First-principles data

Task: estimate the DD-RSH-CAM result for a substitutional Cu atom (CuC) in cubic diamond (C).
Answer: lattice relaxation energy for electron capture by the 0 charge state 0.19 eV, average phonon energy for electron capture in charge state 0 102 meV and lower bound on the electron–phonon coupling strength (Huang–Rhys S) for electron capture at defect charge 0 1.8

Q: What does r2SCAN with HSE06 band edges give for Ag on the Mg site (AgMg) in Ag2MgGeO4 [I-4, no. 82]?
A: The E_rel (h⁺ capture at q = -1) is 0.38 eV.